r2SCAN gives HgMnRb$_{2}$Cl$_{6}$ [Fm-3m, #225] (remark: not the ground state) a volume of the unit cell of 1100 Å³ and a number of formula units Z of 4.
r²SCAN+rVV10 predicts that RbNaIn2Te4 [P4/nbm] has a unit cell volume of 535.5 Å³, a number of formula units Z of 2 and a volume per atom of 33.47 Å³.
r²SCAN+rVV10 predicts that K4OI2 [I4/mmm] has a unit cell volume of 471.1 Å³ and a number of formula units Z of 2.
PET-OMat-S (machine-learned potential) gives Ga3BNAs3 [Pmm2] a volume of the conventional unit cell (Z = 1) of 142.4 Å³.
r²SCAN+D3 predicts that B2 thallium bromide has a conventional cell volume (2 atoms) of 62.22 Å³.
SevenNet-0 (machine-learned potential) predicts that lithium aluminate [R-3m, #166] has a volume of the unit cell (hexagonal axes, Z = 3) of 120.4 Å³ and a volume per atom of 10.03 Å³.
rev-vdW-DF2 predicts that gamma-gallium selenide [R3m, #160] has a unit cell volume (hexagonal axes, 12 atoms) of 298.2 Å³ and a volume per atom of 24.85 Å³.
rev-vdW-DF2 gives BiAuNa$_{2}$ [Cmcm, #63] a volume of the conventional unit cell of 424.3 Å³, a number of formula units Z of 4 and a volume per atom of 26.52 Å³.